* AgCuHgSiSe$_4$ in I$\bar{4}$, at 300 K: DFT-r2SCAN phonon frequency below which 50% of the heat is carried for a grain size of 100 nm 28 cm⁻¹, phonon frequency below which 90% of the heat is carried for a grain size of 100 nm 90 cm⁻¹
* BaMg$_2$O$_3$ in Immm: r2SCAN+rVV10 density 4.94 g/cc, signed distance to the hull of all other phases (positive above) 45 meV/atom, cohesive energy 5.32 eV/atom
* AgV3O8 in P21/m, (100) surface, ending in O over O and VO, from the bulk band edges: DFT-HSE06 surface ionization energy 7.84 eV
* Fe2NbGa in P4/mmm: DFT-r2SCAN Fe 3d electron count per atom (filled states) 6.8, DOS-weighted average of E − E$_F$ over occupied Fe 3d states -2.52 eV, Nb 4d electron count per atom (filled states) 4.4, DOS-weighted average of E − E$_F$ over occupied Nb 4d states -2.84 eV, Ga 4s electron count per atom (filled states) 1.1, DOS-weighted average of E − E$_F$ over occupied Ga 4s states -7.50 eV
* Cu2 S2 Se2 Ti1 Zn1 in C2: PET-OMat-S (machine-learned potential) volume 20.8 Å^3/atom
* MnBr$_2$Cl in Pnna: DFT-HSE06 max. abs. magnetic moment per Mn atom (within atomic spheres) 3.97 μB, max. abs. magnetic moment per Br atom (within atomic spheres) 0.10 μB
* Gd$_7$O$_{12}$ in R$\bar{3}$: DFT-r2SCAN (remark: may be too low, without LO-TO splitting) ω$_{max}$ 525 cm⁻¹
* NbCo$_2$Al$_3$ in P4/mmm: DFT-r2SCAN E$_f$ -0.48 eV/atom